Formula, Symmetry, Case, Theory, Remark, Result
CaRhIn4, Pmma, hole transport, r2SCAN+SOC, "The undoped crystal's own electrons and holes change the coefficient by 10 μV/K or more up to 10²¹ per cm³ at 300 K, up to 10²¹ at 600 K and up to 10²¹ at 900 K, and the second set's often at heavier doping and lower temperature too. Those values, of which some even have their sign reversed, hang on the overlap, and on giving electrons and holes the same relaxation time. HSE06 gives these bands no gap", thermopower S with 1e+18 carriers/cm³ at 900 K 3 μV/K; thermopower S with 1e+19 carriers/cm³ at 900 K 3 μV/K; thermopower S with 1e+20 carriers/cm³ at 900 K 2 μV/K; thermopower S with 1e+21 carriers/cm³ at 900 K 0 μV/K
La2SnO2Se3, Pnma, -, r2SCAN, -, effective mass of electrons along the crystallographic b axis 0.37 m0; me*[100] 0.56 m0; electron effective mass along c 0.62 m0
Ca2Ni7, R-3m, -, r2SCAN, -, second-order elastic constant C11 193 GPa; second-order elastic constant C12 85.9 GPa; second-order elastic constant C13 78.6 GPa; second-order elastic constant C33 233 GPa; second-order elastic constant C44 59.3 GPa; second-order elastic constant C14 7.2 GPa
RaCuO2, Cmcm, -, r2SCAN+U, -, net magnetic moment μ 0.00 μ_B/atom
Mn2TiSe6, C2/m, -, r2SCAN+rVV10, -, ρλ along the worst axis 972 ×10⁻¹⁶ Ω m²
MgTlAlTe4, I-4, -, PET-OMAD-S (machine-learned potential), -, formation energy per atom -0.39 eV atom⁻¹
cubic TiN(100) on a monoclinic MgGeO3(110) substrate, -, -, r2SCAN+rVV10 with HSE06 band edges, this method failed a lab check: a barrier's change between two metals on one substrate, electron barrier height 0.0979 eV; hole barrier height 4.49 eV
BaIn2ThTe4, P2/m, -, r2SCAN+rVV10, -, average electron effective mass 0.79 m0